Simulation summary

| Formula | Space group | Functional | Result |
|---|---|---|---|
| CaNi₅P₃ | Cmcm, #63 | r²SCAN | volume of the conventional unit cell (Z = 4) 467.6 Å³; volume per atom 12.99 Å³ |
| CuAl2-type Ta₂Ni | I4/mcm, #140 | PET-OMAD-S (machine-learned potential) | cell volume (Z = 4) 182.5 Å³ |
| ZnSnN₂ | P6̄m2, #187 | rev-vdW-DF2 | unit-cell volume 53.92 Å³; number of atoms in the cell 4 |
| KGe₅P₇ | Pmc2₁, #26 | r2SCAN+rVV10 | unit cell volume 677.8 Å³; number of formula units Z 2; volume per atom 26.07 Å³ |